Computed values

TaPd6Al in P4/mmm, no. 123 by EAM (force field) -> lowest optical phonon at the zone centre (negative if imaginary) 84.70 cm⁻¹
SrNiSeO6 in P312, no. 149, at 4 GPa by SG4 -> lowest optical phonon at the zone centre (negative if imaginary) 134.3 cm⁻¹
YScO2H2 in P-4m2, no. 115 by DFT (PBEsol) -> lowest optical phonon at the zone centre (negative if imaginary) 122.0 cm⁻¹, mean electronic relative permittivity 5.519, long-wavelength refractive index (mean over directions) 2.349, birefringence (extraordinary less ordinary index) -0.009
TaWSe3S in Pm, +1.5% biaxial strain in the (001) plane by rVV10 -> lowest optical phonon at the zone centre (negative if imaginary) 64.22 cm⁻¹
RbKZnSn in P21/m, no. 11 by DFT (r2SCAN) -> lowest optical phonon at the zone centre (negative if imaginary) 43.95 cm⁻¹
ZrRuSi2 in R-3m, no. 166 by PET-OMat-S (machine-learned potential) -> lowest optical phonon at the zone centre (negative if imaginary) 143.4 cm⁻¹
CoFe7 in Fm-3m by hybrid DFT (HSE06) (remark: doubtful) -> lowest optical phonon at the zone centre (negative if imaginary) 64.49 cm⁻¹
Cu2ZnBr4 in P-42m, no. 111, at 3 GPa by DFT (PBEsol) -> lowest optical phonon at the zone centre (negative if imaginary) 35.07 cm⁻¹
BaWAs3 in C2/m, no. 12, at 1.5 GPa by DFT (PBEsol) -> lowest optical phonon at the zone centre (negative if imaginary) 58.28 cm⁻¹
HfAg2 in P4/nmm, no. 129 by DFT (r2SCAN) -> lowest optical phonon at the zone centre (negative if imaginary) 64.20 cm⁻¹
Zr2Ta2SiGe in Imma, no. 74, +1% biaxial strain in the (001) plane by PET-OMAD-S (machine-learned potential) -> lowest optical phonon at the zone centre (negative if imaginary) 50.03 cm⁻¹
RbK3Na2As2 in P3m1, no. 156 by PET-OMat-S (machine-learned potential) -> lowest optical phonon at the zone centre (negative if imaginary) 47.39 cm⁻¹
Hf2VSi2Ge in Cmmm, on the lattice of Ti2VSi2Ge by hybrid DFT (HSE06) -> lowest optical phonon at the zone centre (negative if imaginary) 49.73 cm⁻¹
PtSb2 in Pnnm by hybrid DFT (HSE06) -> lowest optical phonon at the zone centre (negative if imaginary) 78.80 cm⁻¹
Nb2RuMo in C2/m, no. 12 by hybrid DFT (HSE06) -> lowest optical phonon at the zone centre (negative if imaginary) 81.77 cm⁻¹
Mg3Hg2Te5 in R3m, at 1 GPa by DFT (PBEsol) -> lowest optical phonon at the zone centre (negative if imaginary) 15.02 cm⁻¹
LuPd2Sn in Fm-3m, +2.25% shear strain between [001] and [110] by optPBE-vdW -> lowest optical phonon at the zone centre (negative if imaginary) 71.49 cm⁻¹
HgGaBr in P3m1, no. 156 by r²SCAN+rVV10 -> lowest optical phonon at the zone centre (negative if imaginary) 60.09 cm⁻¹
HfZrSnC in P-3m1 by HSEsol -> lowest optical phonon at the zone centre (negative if imaginary) 63.58 cm⁻¹
In3GaAs4 in P-4m2, +0.75% biaxial strain in the (110) plane by BEEF-vdW -> lowest optical phonon at the zone centre (negative if imaginary) 43.47 cm⁻¹
TiZnBi in I4/mmm, no. 139, +3.6% shear strain between [110] and [001] by DFT (r2SCAN) -> lowest optical phonon at the zone centre (negative if imaginary) 67.50 cm⁻¹
LiCaCoH6 in F-43m, +2% biaxial strain in the (110) plane, other dimensions held by DFT (r2SCAN) -> lowest optical phonon at the zone centre (negative if imaginary) 146.5 cm⁻¹, mean electronic relative permittivity 3.886, long-wavelength refractive index (mean over directions) 1.971
SnSi5 in Imm2 by GFN1-xTB (tight binding) -> lowest optical phonon at the zone centre (negative if imaginary) 74.17 cm⁻¹
NbAu2 in P6/mmm, at 8 GPa by hybrid DFT (HSE06) -> lowest optical phonon at the zone centre (negative if imaginary) 56.13 cm⁻¹
epsilon-titanium(II) oxide, -2.4% biaxial strain in the (10-10) plane, other dimensions held by PET-MAD-S 1.6 (machine-learned potential) -> lowest optical phonon at the zone centre (negative if imaginary) 282.6 cm⁻¹
CuNi2AuN in P4/mmm, no. 123 by PET-OMat-S (machine-learned potential) -> lowest optical phonon at the zone centre (negative if imaginary) 119.3 cm⁻¹
Pb2Sb2O7 in Imma by DFT (r2SCAN) -> lowest optical phonon at the zone centre (negative if imaginary) -39.70 cm⁻¹
ilmenite-type zinc tin trioxide in R-3, no. 148, +2.4% uniaxial strain along [0001] by WC -> lowest optical phonon at the zone centre (negative if imaginary) 108.4 cm⁻¹
AuIn2 in Fm-3m, no. 225 by PBEsol+D3 -> lowest optical phonon at the zone centre (negative if imaginary) 124.1 cm⁻¹
Sc4As3S in Cmmm, no. 65 by DFT-LDA -> lowest optical phonon at the zone centre (negative if imaginary) 117.3 cm⁻¹
zirconium monotelluride in P4/nmm, no. 129, -2.4% biaxial strain in the (001) plane by DFT-LDA -> lowest optical phonon at the zone centre (negative if imaginary) 78.59 cm⁻¹
tantalum monoboride in Cmcm, no. 63, +0.8% biaxial strain in the (001) plane by MACE-MPA-0 (machine-learned potential) -> lowest optical phonon at the zone centre (negative if imaginary) 157.7 cm⁻¹